Computed values

MACE-MPA-0 (machine-learned potential) gives TiHf₂Ba₃O₉ in P4/mmm, #123 a volume of the conventional unit cell (Z = 1) of 214.7 Å³ and a volume per atom of 14.31 Å³.

rev-vdW-DF2 predicts that AlB2-type TaB₂ has a cell volume (Z = 1) of 27.34 Å³.

r²SCAN predicts that In3B2SbAs4 in Imm2 has a unit cell volume of 461.3 Å³, a number of atoms in the cell of 20 and a volume per atom of 23.07 Å³.

r²SCAN predicts that TaTi₂HfSi₈ in Pm, #6 has a volume of the conventional unit cell of 178.0 Å³ and a number of formula units Z of 1.

r²SCAN gives MgY2SiO6 in R-3 a unit-cell volume (hexagonal axes) of 307.3 Å³ and a number of formula units Z of 3.

PET-OMat-S (machine-learned potential) predicts that ScCu2Si2 in Fmmm has a volume of the unit cell (Z = 4) of 294.1 Å³.

PBE predicts that B20 CoSi in P2₁3, #198 has a unit cell volume (8 atoms) of 87.60 Å³.

PBE+D3(BJ) gives ordered In₀.₅Al₀.₂₅Ga₀.₂₅S₀.₂₅Se₀.₇₅ in P3m1, #156 a unit cell volume (8 atoms) of 208.2 Å³.

r²SCAN gives Ti₂O₃ in C2/m, #12 a volume of the unit cell of 211.4 Å³ and a number of atoms in the cell of 20.

rev-vdW-DF2 gives WPtTe4 in P2/m a conventional cell volume of 157.0 Å³ and a number of formula units Z of 1.

r²SCAN predicts that CuS in P6₃/mmc, #194 has a volume of the conventional unit cell of 58.70 Å³ and a number of atoms in the cell of 4.

PBEsol gives Mg₄BeSe₃Te₂ in Imm2, #44 a volume of the unit cell of 533.3 Å³, a number of atoms in the cell of 20 and a volume per atom of 26.66 Å³.

r²SCAN+rVV10 gives Na3GdF6 in P21/c a unit-cell volume of 280.8 Å³ and a number of atoms in the cell of 20.

PBEsol gives Hg₂Cd₃SeTe₄ in I4̄m2, #119 a conventional cell volume of 651.6 Å³ and a number of formula units Z of 2.

r²SCAN gives Na5Ge(PO4)3 in R32 a unit cell volume (hexagonal axes, 126 atoms) of 1473 Å³ and a volume per atom of 11.69 Å³.

r²SCAN predicts that AlTa₅ in P2/m, #10 has a volume of the conventional unit cell of 106.1 Å³ and a number of atoms in the cell of 6.

r²SCANh gives CdGa24PbAs26 in R3 a volume of the unit cell (hexagonal axes) of 3597 Å³, a number of formula units Z of 3 and a volume per atom of 23.06 Å³.

PBEsol gives ordered Cd₀.₅Mg₀.₅S in R3m, #160 a unit-cell volume (hexagonal axes, 24 atoms) of 567.2 Å³.

HISS gives Ga₃LaMg₄ in P4/mmm, #123 a cell volume V of 181.4 Å³ and a number of atoms in the cell of 8.

HSE06+D3(BJ) gives YBrCl₂ in P1, #1 a volume of the conventional unit cell of 245.7 Å³, a number of atoms in the cell of 8 and a volume per atom of 30.72 Å³.

PET-OMat-S (machine-learned potential) gives GaAl₂Zn₉ in P1̄, #2 a volume of the conventional unit cell of 190.3 Å³ and a number of atoms in the cell of 12.

r²SCAN gives Na3BiMg2O6 in C2/m a conventional cell volume (24 atoms) of 276.0 Å³.

r²SCAN predicts that Nb₂Ta₄C₅ in C2/m, #12 has a unit cell volume (Z = 2) of 264.9 Å³ and a volume per atom of 12.04 Å³.

PBEsol predicts that SbS2 in C2/c has a cell volume (Z = 8) of 556.6 Å³.